First-principles data

r²SCAN predicts that Zn2Ni2La (#139) has a Ni quadrupolar coupling constant CQ (absolute value) of 11.1 MHz, a highest nuclear quadrupole resonance frequency of nickel of 5.57 MHz, an electric field gradient Vzz at Zn of -0.30 ×10²¹ V/m², a (Vxx − Vyy)/Vzz at the Zn site of 0.00, a Zn quadrupolar coupling constant CQ (absolute value) of 0.898 MHz and a highest nuclear quadrupole resonance frequency of zinc of 0.269 MHz.
r²SCAN predicts that Ir3NiLa2 (#166) has a Ni quadrupolar coupling constant CQ (absolute value) of 5.86 MHz and a highest nuclear quadrupole resonance frequency of nickel of 2.93 MHz.
r²SCAN predicts that Ca6Ge2N (#14) has a N quadrupolar coupling constant CQ (absolute value) of 0.289 MHz and a highest nuclear quadrupole resonance frequency of nitrogen of 0.273 MHz.
r²SCAN gives CrZn4 (I4/m) a Zn quadrupolar coupling constant CQ (absolute value) of 5.77 MHz and a highest nuclear quadrupole resonance frequency of zinc of 1.61 MHz.
r²SCAN gives ZrScAs2 (#166) a Zr quadrupolar coupling constant CQ (absolute value) of 4.84 MHz, a highest nuclear quadrupole resonance frequency of zirconium of 1.45 MHz, an electric field gradient Vzz at As of -0.25 ×10²¹ V/m², a (Vxx − Vyy)/Vzz at the As site of 0.00, an As quadrupolar coupling constant CQ (absolute value) of 1.90 MHz and a highest nuclear quadrupole resonance frequency of arsenic of 0.950 MHz.
r²SCAN predicts that Cu2Pd6Mn (#12) has a Cu quadrupolar coupling constant CQ (absolute value) of 2.08 MHz and a highest nuclear quadrupole resonance frequency of copper of 1.13 MHz.
r²SCAN predicts that Ti3Mo2In (P4/mmm) has an In quadrupolar coupling constant CQ (absolute value) of 184 MHz and a highest nuclear quadrupole resonance frequency of indium of 30.7 MHz.
r²SCAN predicts that ScHf2Zr8 (P-1) has a Hf quadrupolar coupling constant CQ (absolute value) of 684 MHz and a highest nuclear quadrupole resonance frequency of hafnium of 143 MHz.